Calculated properties

crystal & method & work of separation W$_{sep}$ [J/m^2] & d$_{min}$ (film–substrate) [angstrom] \\
\hline
hexagonal ScAl$_{3}$C$_{3}$(0001) grown on hexagonal WSe$_{2}$(0001) & r2SCAN+rVV10 & 1.01 & 2.90 \\